DFT results

Al5GaTi6 (P2/m) | r2SCAN | plasma energy 3.54 eV | rms electron group velocity at E_F 3.71 ×10⁵ m/s | ρλ 15.6 ×10⁻¹⁶ Ω m² | lowest Drude plasma frequency 3.36 eV | largest principal value of ω_p 3.76 eV | ρλ product along the best axis 13.6 ×10⁻¹⁶ Ω m²
TiAsTe4 (C2/m) | r²SCAN+rVV10 | plasma energy 3.17 eV | rms electron group velocity at E_F 4.95 ×10⁵ m/s | ρλ 26.2 ×10⁻¹⁶ Ω m² | lowest Drude plasma frequency 2.41 eV | largest principal value of ω_p 4.01 eV | ρλ product along the best axis 17.1 ×10⁻¹⁶ Ω m²
ReBiO4 (Cmcm) | r2SCAN | plasma energy 3.70 eV | rms electron group velocity at E_F 6.55 ×10⁵ m/s | ρλ 23.8 ×10⁻¹⁶ Ω m² | lowest Drude plasma frequency 0.66 eV | largest principal value of ω_p 4.96 eV | ρλ product along the best axis 13.8 ×10⁻¹⁶ Ω m²
Mg3Rh3CuGa2 (P-62m) | r2SCAN | plasma energy 4.97 eV | rms electron group velocity at E_F 6.90 ×10⁵ m/s | ρλ 14.3 ×10⁻¹⁶ Ω m² | lowest Drude plasma frequency 4.35 eV | largest principal value of ω_p 5.25 eV | ρλ product along the best axis 13.7 ×10⁻¹⁶ Ω m²
Ni3Fe4 (P-1) | r2SCAN | plasma energy 5.88 eV | rms electron group velocity at E_F 4.63 ×10⁵ m/s | ρλ 9.70 ×10⁻¹⁶ Ω m² | lowest Drude plasma frequency 5.71 eV | largest principal value of ω_p 6.02 eV | ρλ product along the best axis 8.99 ×10⁻¹⁶ Ω m²
YMnGe (P4/nmm) | r2SCAN | plasma energy 0.53 eV | rms electron group velocity at E_F 1.10 ×10⁵ m/s | ρλ 209 ×10⁻¹⁶ Ω m² | lowest Drude plasma frequency 0.48 eV | largest principal value of ω_p 0.62 eV | ρλ product along the best axis 161 ×10⁻¹⁶ Ω m²
GaZn11Sc (C2/m) | r2SCAN | plasma energy 5.64 eV | rms electron group velocity at E_F 9.03 ×10⁵ m/s | ρλ 14.8 ×10⁻¹⁶ Ω m² | lowest Drude plasma frequency 5.08 eV | largest principal value of ω_p 6.59 eV | ρλ product along the best axis 11.2 ×10⁻¹⁶ Ω m²
La13Ag2 (P-1) | r2SCAN | plasma energy 1.63 eV | rms electron group velocity at E_F 1.70 ×10⁵ m/s | ρλ 34.8 ×10⁻¹⁶ Ω m² | lowest Drude plasma frequency 1.47 eV | largest principal value of ω_p 1.75 eV | ρλ product along the best axis 31.2 ×10⁻¹⁶ Ω m²
GaCu2TeS2 (Cc) | r2SCAN | plasma energy 2.66 eV | rms electron group velocity at E_F 3.37 ×10⁵ m/s | ρλ 25.4 ×10⁻¹⁶ Ω m² | lowest Drude plasma frequency 2.42 eV | largest principal value of ω_p 2.97 eV | ρλ product along the best axis 20.0 ×10⁻¹⁶ Ω m²
Ga3Zn2Ni7 (Fmmm) | r2SCAN | plasma energy 4.84 eV | rms electron group velocity at E_F 5.12 ×10⁵ m/s | ρλ 11.4 ×10⁻¹⁶ Ω m² | lowest Drude plasma frequency 3.66 eV | largest principal value of ω_p 6.24 eV | ρλ product along the best axis 7.38 ×10⁻¹⁶ Ω m²
Pd2MnIn (P4/mmm) | r2SCAN | plasma energy 5.70 eV | rms electron group velocity at E_F 7.41 ×10⁵ m/s | ρλ 11.8 ×10⁻¹⁶ Ω m² | lowest Drude plasma frequency 4.94 eV | largest principal value of ω_p 6.04 eV | ρλ product along the best axis 10.7 ×10⁻¹⁶ Ω m²
iron platinum (FePt) (Pmma) | r2SCAN | plasma energy 6.19 eV | rms electron group velocity at E_F 6.31 ×10⁵ m/s | ρλ 9.97 ×10⁻¹⁶ Ω m² | lowest Drude plasma frequency 5.92 eV | largest principal value of ω_p 6.44 eV | ρλ product along the best axis 7.36 ×10⁻¹⁶ Ω m²
AlGaLaCa (F-43m) | r2SCAN | plasma energy 4.59 eV | rms electron group velocity at E_F 5.99 ×10⁵ m/s | ρλ 14.7 ×10⁻¹⁶ Ω m²
MgSrGe2 (Pnma) | r2SCAN | plasma energy 2.29 eV | rms electron group velocity at E_F 4.40 ×10⁵ m/s | ρλ 45.0 ×10⁻¹⁶ Ω m² | lowest Drude plasma frequency 1.52 eV | largest principal value of ω_p 3.19 eV | ρλ product along the best axis 25.5 ×10⁻¹⁶ Ω m²
In7Sr2Ge (P-4m2) | r2SCAN | plasma energy 3.92 eV | rms electron group velocity at E_F 8.15 ×10⁵ m/s | ρλ 28.7 ×10⁻¹⁶ Ω m² | lowest Drude plasma frequency 1.55 eV | largest principal value of ω_p 4.68 eV | ρλ product along the best axis 20.6 ×10⁻¹⁶ Ω m²
ZnCuRuMg (Pmmm) | r2SCAN | plasma energy 4.67 eV | rms electron group velocity at E_F 5.27 ×10⁵ m/s | ρλ 12.8 ×10⁻¹⁶ Ω m² | lowest Drude plasma frequency 3.34 eV | largest principal value of ω_p 5.60 eV | ρλ product along the best axis 9.77 ×10⁻¹⁶ Ω m²
Ni3GeS (Pmc21) | r2SCAN | plasma energy 2.88 eV | rms electron group velocity at E_F 2.99 ×10⁵ m/s | ρλ 18.6 ×10⁻¹⁶ Ω m² | lowest Drude plasma frequency 2.08 eV | largest principal value of ω_p 3.60 eV | ρλ product along the best axis 12.1 ×10⁻¹⁶ Ω m²
Ir3Te4Se2 (C2/m) | r2SCAN | plasma energy 1.80 eV | rms electron group velocity at E_F 4.02 ×10⁵ m/s | ρλ 64.5 ×10⁻¹⁶ Ω m² | lowest Drude plasma frequency 1.04 eV | largest principal value of ω_p 2.33 eV | ρλ product along the best axis 39.2 ×10⁻¹⁶ Ω m²
In2Ba8Ge (C2/m) | r2SCAN | plasma energy 1.09 eV | rms electron group velocity at E_F 2.49 ×10⁵ m/s | ρλ 112 ×10⁻¹⁶ Ω m² | lowest Drude plasma frequency 0.98 eV | largest principal value of ω_p 1.25 eV | ρλ product along the best axis 92.7 ×10⁻¹⁶ Ω m²
Ni4TiHf2As4 (Pm) | r2SCAN | plasma energy 0.92 eV | rms electron group velocity at E_F 1.97 ×10⁵ m/s | ρλ 124 ×10⁻¹⁶ Ω m² | lowest Drude plasma frequency 0.60 eV | largest principal value of ω_p 1.19 eV | ρλ product along the best axis 76.1 ×10⁻¹⁶ Ω m²
In4PtNi (P4/mmm) | r2SCAN | plasma energy 7.09 eV | rms electron group velocity at E_F 10.1 ×10⁵ m/s | ρλ 10.1 ×10⁻¹⁶ Ω m² | lowest Drude plasma frequency 6.71 eV | largest principal value of ω_p 7.27 eV | ρλ product along the best axis 9.57 ×10⁻¹⁶ Ω m²
TiW2Ru5B2 (P4/mbm) | r2SCAN | plasma energy 3.02 eV | rms electron group velocity at E_F 3.67 ×10⁵ m/s | ρλ 23.4 ×10⁻¹⁶ Ω m² | lowest Drude plasma frequency 1.41 eV | largest principal value of ω_p 4.84 eV | ρλ product along the best axis 10.0 ×10⁻¹⁶ Ω m²
PtRu2La4 (Cc) | r2SCAN | plasma energy 1.49 eV | rms electron group velocity at E_F 1.97 ×10⁵ m/s | ρλ 47.1 ×10⁻¹⁶ Ω m² | lowest Drude plasma frequency 1.39 eV | largest principal value of ω_p 1.61 eV | ρλ product along the best axis 40.9 ×10⁻¹⁶ Ω m²
Ir3Rh4Fe2 (C2/m) | r2SCAN | plasma energy 3.25 eV | rms electron group velocity at E_F 2.60 ×10⁵ m/s | ρλ 12.9 ×10⁻¹⁶ Ω m² | lowest Drude plasma frequency 2.94 eV | largest principal value of ω_p 3.69 eV | ρλ product along the best axis 9.89 ×10⁻¹⁶ Ω m²